When Sb3AsS3 (space group R-3m) (-1.5% biaxial strain in the (0001) plane) is calculated with rev-vdW-DF2, the D(E) averaged from about 0.4 eV below to about 0.4 eV above EF is 0.133 states/eV per atom, the E_strained − E_unstrained is 3.293 meV/atom and the average in-plane stress (tensile positive) is -1.348 GPa.
When CaPt₂Ga (space group R-3m) is calculated with r²SCAN, the bare conduction-electron plasma energy Ep is 4.49 eV, the minimum principal-axis bare plasma energy ħω_p,min is 3.45 eV, the lowest volume plasmon energy Ep is 12.56 eV, the −ε1/ε2 at 633 nm is 0.35, the absorptance averaged over the solar spectrum in the opaque limit is 36 % and the light transmittance τv of a 10 nm layer is 31 %.
We ran r²SCAN on BaGdFe2O5 (space group Pmma) and found that its mean-field critical temperature is 572 K and its ΘCW is -253 K.
We ran r²SCAN on BaMg₂OsH₈ (space group P4₂/mmc) (remark: has imaginary modes; without LO-TO splitting) and found that its highest optical phonon frequency at Γ is 2077 cm⁻¹.
When ZrV₄O₁₂ (space group C2) is calculated with r²SCAN, the self-trapping energy of the electron polaron is 0.36 eV and the electron polaron level depth (E_CBM − ε_pol) is 1.17 eV.
We ran r²SCAN on TbOs2 (space group P63/mmc) and found that its 11 component of the elastic stiffness tensor in Voigt notation is 296 GPa, its 12 component of the elastic stiffness tensor in Voigt notation is 216 GPa, its 13 component of the elastic stiffness tensor in Voigt notation is 184 GPa, its 33 component of the elastic stiffness tensor in Voigt notation is 279 GPa and its 44 component of the elastic stiffness tensor in Voigt notation is 53.8 GPa.
We ran r²SCAN on BaY2CuO5 (space group Pnma) and found that its nearest-neighbour Cu–O distance is 1.97 angstrom, its nearest-neighbour Y–O distance is 2.27 angstrom and its nearest-neighbour Ba–O distance is 2.60 angstrom.
We ran r²SCAN on a neutral missing Cu atom in RbCu₂Br₃ (space group Cmcm) (24-atom cell) and found that its average outward displacement of the defect's nearest neighbors is 0.002 angstrom and its largest atomic shift in the host crystal is 0.274 angstrom.
We ran r²SCAN on La₄N₃F (space group Pm-3m) and found that its average volume per atom is 18.2 Å3/atom.
We ran r²SCAN on HgV₂O₂F₈ (space group P-1) and found that its r2SCAN-calculated gap in the absence of spin-orbit effects is 3.34 eV.
We ran r²SCAN on the (001) surface of LiSr2Al(CN2)4 (space group C2/c) (ending in half a plane of N over C, from the bulk band edges) and found that its CBM depth below vacuum is 1.68 eV.
We ran r2SCAN with HSE06 band edges on a Co interstitial in 4H-carborundum (space group P6₃mc) and found that its E(3+/2+) - E_VBM is 0.01 eV, its E_CBM - E(3+/2+) is 3.13 eV, its E(2+/1+) - E_VBM is 0.61 eV, its E_CBM - E(2+/1+) is 2.54 eV, its E(1+/0) - E_VBM is 1.41 eV and its E_CBM - E(1+/0) is 1.73 eV.
We ran r²SCAN on Mg₈PdZn₂ (space group C2/m) and found that its CIE 1976 lightness is 92, its colour parameter a* is 0.00, its color parameter b* is 0.00 and its colour coordinate C* (CIELAB) is 0.00.
When Cl replacing O in strontium tungsten oxide (SrWO₄) (space group P4/nbm) is calculated with r2SCAN with HSE06 band edges (remark: further charges may be stable), the number of unpaired electrons in the +1 charge state is 0.00 and the number of unpaired electrons in the 0 charge state is 1.
We ran r²SCAN on Zr₃Ta₂C₂N₂ (space group P-3m1) and found that its average volume per atom is 12.9 Å3/atom.
We ran r²SCAN on In₃GaNAs₃ (space group R3m) (at 2 GPa) and found that its volumetric change is -2.944 %.
We ran r²SCAN on Ba₂Rh₂Ir₃B₄ (space group Fmmm) and found that its principal EFG component Vzz at the Ba site is 18.5 ×10²¹ V/m², its EFG asymmetry (Ba) is 0.98, its unsigned quadrupole coupling constant (QCC) of Ba is 106 MHz, its frequency of the uppermost Ba NQR line is 60.8 MHz, its principal EFG component Vzz at the Rh site is 6.35 ×10²¹ V/m² and its EFG asymmetry (Rh) is 0.94.
We ran r²SCAN on Fe3Os on amorphous HfO2 (remark: a learned potential made the glass; this method failed a lab check: effective work function on HfO₂) and found that its EWF is 4.27 eV.
When Hf₂NiPdCu₂Ga₂ (space group P-4m2) is calculated with r²SCAN, the mean Hf Bader volume is 13.1 Å3, the mean Ni Bader volume is 14.9 Å3, the mean Pd Bader volume is 18.9 Å3, the mean Cu Bader volume is 14.0 Å3 and the mean Ga Bader volume is 14.8 Å3.
We ran r2SCAN+U on BaMn(PO₄)₂ (space group P-3) (at 600 K) and found that its 50% thermal conductivity accumulation frequency at 100 nm grain size is 112 cm⁻¹ and its 90% thermal conductivity accumulation frequency at 100 nm grain size is 442 cm⁻¹.
We ran LDA on Co₇Al (space group Im-3m) (compare: mixture) and found that its volume V calculated within the local density approximation (LDA) is 10.38 Å3/atom, its E_f (LDA) is -0.030 eV atom⁻¹ and its largest atomic magnetic moment in the local density approximation is 1.62 μB.
We ran HSE06+SOC on holes in Y4N2Te2S (space group C2/m) and found that its maximum PF/τ at 300 K is 7.9 ×10¹⁰ W/(m K² s), its maximum PF/τ at 600 K is 16 ×10¹⁰ W/(m K² s) and its maximum PF/τ at 900 K is 27 ×10¹⁰ W/(m K² s).
When Rb₂ZnGeTe₄ (space group C2/c) is calculated with r2SCAN+rVV10, the K0 is 20 GPa.
When HfPdAuIn (space group F-43m) is calculated with r²SCAN, the Drude plasma energy ħΩ_p is 5.28 eV, the rms electron group velocity at EF is 7.13 ×10⁵ m/s and the bulk resistivity × electron mean free path is 13.0 ×10⁻¹⁶ Ω m².
We ran SOGGA on Au replacing Pd in Pt₅Pd₃ (space group R-3m) (1 in 12) (remark: doubtful: it includes the strain energy of another functional's geometry) and found that its energy of substitution is 0.22 eV.
We ran r²SCAN on TaFePt2 (space group I4/mmm) (spins parallel) and found that its theoretical band gap is 0.00 eV.
We ran GAM on Ga substituting for Hg (next to 3 S and 1 Te) in Cd2Hg2S3Te (space group Pm) (1 in 8) (remark: doubtful) and found that its energy of substitution is -0.67 eV.
We ran r2SCAN+rVV10 on CsTaOCl₄ (space group C2) and found that its average volume per atom is 25.6 Å3/atom.
We ran r2SCAN+SOC on bismuth selenide iodide (BiSeI) (space group Pnma) (remark: The undoped crystal's own electrons and holes change the coefficient by 10 μV/K or more up to 10¹⁸ per cm³ at 900 K, and the second set's often at heavier doping and lower temperature too. Those values hang on the gap, and on giving electrons and holes the same relaxation time. r2SCAN usually makes a gap too narrow. HSE06 gives these bands a gap of 1.39 eV) and found that its undoped conductivity σ along lattice vector a divided by scattering time τ at 600 K is 0.00015 ×10¹⁸ per Ω m s, its undoped conductivity σ along lattice vector a divided by scattering time τ at 900 K is 0.0073 ×10¹⁸ per Ω m s, its intrinsic σ/τ along b at 600 K is 0.00063 ×10¹⁸ per Ω m s, its intrinsic σ/τ along b at 900 K is 0.035 ×10¹⁸ per Ω m s, its intrinsic σ/τ along c at 600 K is 0.00022 ×10¹⁸ per Ω m s and its intrinsic σ/τ along c at 900 K is 0.012 ×10¹⁸ per Ω m s.
When C₃₂H₂₈N₄NiO₈ (space group P-1) is calculated with HSE, the theoretical smallest valence-to-conduction band separation at the same k-point is 3.60 eV.
When LiPaO₃ (space group Pnma) is calculated with HSE, the theoretical smallest valence-to-conduction band separation at the same k-point is 4.40 eV, the theoretical band gap with SOC is 4.21 eV and the theoretical direct band gap with SOC is 4.21 eV.
We ran r2SCAN+U on CaV₄O₉ (space group P4/n) and found that its vib. free energy (50 K) is 75 meV/atom, its vib. free energy (100 K) is 74 meV/atom, its vib. free energy (200 K) is 67 meV/atom, its vib. free energy (298 K) is 52 meV/atom, its vib. free energy (600 K) is -26 meV/atom and its vib. free energy (1000 K) is -185 meV/atom.